Simulation summary

compound, space group, method, energy of formation [eV per atom]
Ag2ZnIn2, C2/c, r²SCAN, 0.01
AgZnSb, C2/m, r²SCAN, 0.01
FePd3Cu2, P4/mmm, r²SCAN, -0.15
Hf3ZrC2, Pm, GGA-PBEsol, -0.71